Calculated properties

SrZn2AsSb (P3m1) by PBEsol -> unit cell volume (Z = 1) 120.8 Å³
hexagonal In3Pd2CuY3 (P-6) by TM -> unit cell volume 190.0 Å³, number of atoms in the cell 9, volume per atom 21.11 Å³
monoclinic HfSn2Te6 (C2/m) by rev-vdW-DF2 -> cell volume 586.0 Å³, number of formula units Z 2
monoclinic Ru6Pd (C2/m) by MACE-MPA-0 (machine-learned potential) -> unit cell volume (Z = 2) 198.5 Å³